Simulation summary

Compound  Symmetry  Theory  Remark  Ratio of the lattice thermal conductivity in r2SCAN at 300 K in the best direction to that in the worst  Lattice thermal conductivity in r2SCAN at 300 K in the worst direction [W/(m K)]  Mean lattice thermal conductivity at 300 K by the Boltzmann equation in r2SCAN [W/(m K)]
CuCrHfSe4 (copper chromium hafnium selenide)  Imma  Boltzmann equation in r2SCAN  without scattering by spins  1.31  3.60  4.26